compound	space group	theory	electron effective mass m* [m_0]
CuAlSi2O6	R32	PBEsol	0.35
Ga2Li2Se3Te	#5	PBEsol	0.23